Computed values

α-GeTe, -0.5% axial strain in the [1-100] direction by HSE06 → lowest optical phonon at the zone centre (negative if imaginary) 106.9 cm⁻¹
GaTa4Si [P4/mcc, No. 124] by r²SCAN → energy of formation -0.47 eV per atom
Cr2PdO6 [P42/mnm, No. 136] by r²SCAN+U → bulk modulus 242 GPa
Ca2MgPt7P3 [I-4m2] by r²SCAN → plasma frequency 2.37 eV, rms Fermi velocity 3.67 ×10⁵ m/s, resistivity times mean free path 35.3 ×10⁻¹⁶ Ω m², lowest plasma frequency 1.28 eV, highest plasma frequency 2.75 eV, resistivity times mean free path along best axis 26.5 ×10⁻¹⁶ Ω m²